According to HSE06+D3, GaBrI2 [Cm] (on the lattice of AlBrI2) (remark: without LO-TO splitting) has a top optical phonon of 303 cm⁻¹.
At the r2SCAN meta-GGA level, GdCuIn [P-62m] shows a volume of 21.3 Å³ per atom.